Crystal & Symmetry & Functional & D(E) averaged from about 0.2 eV below to about 0.2 eV above EF [states/eV per atom] \\
\hline
Os2Mn2YLaP4 & C222, #21 & r2SCAN & 0.516 \\